| compound | symmetry | method | r2SCAN resistivity of a square wire of width 8 nm at room temperature [μΩ·cm] |
|---|---|---|---|
| rock-salt scandium monosulfide | - | r2SCAN meta-GGA | 39.4 |
| Li2PtAu | I4/mmm | r2SCAN meta-GGA | 12.3 |
| PrCu2Si2 | I4/mmm | r2SCAN meta-GGA | 28.0 |
| RbRh2P2 | I4/mmm | r2SCAN meta-GGA | 27.2 |
| AlZr2SiTe2 | P-4m2 | r2SCAN meta-GGA | 50.4 |
| L12 YIn3 | - | r2SCAN meta-GGA | 28.7 |
| MgBeSi | P-6m2 | r2SCAN meta-GGA | 15.4 |
| BaCd | Pm-3m | r2SCAN meta-GGA | 38.0 |
| Ti3GeN2 | R3m | r2SCAN meta-GGA | 64.6 |
| Li2PdPtH2 | P4/mmm | r2SCAN meta-GGA | 5.2 |
| La3TlN | Pm-3m | r2SCAN meta-GGA | 59.0 |
| Na3Ir4As4 | I-43m | r2SCAN meta-GGA | 80.7 |
| Ti2W4Tc | I4/mmm | r2SCAN meta-GGA | 17.9 |
| BaZn2Si2 | I4/mmm | r2SCAN meta-GGA | 53.0 |
| Sc3AlCl3 | Pm-3m | r2SCAN meta-GGA | 71.3 |